DFT results

| compound | symmetry | functional | remark | result |
|---|---|---|---|---|
| Ni3Be5 | Im-3m | r2SCAN | - | ΔEf -0.34 eV per atom |
| AuMgRbSe2 | P2/c, No. 13 | PBEsol | doubtful: it relaxed to a cell whose proportions differ from the given one's by over 8% | lowest Γ-point phonon frequency excluding acoustic modes (imaginary reported as negative) 27.99 cm^-1; average ε∞ 5.433; directionally averaged long-wavelength refractive index 2.331 |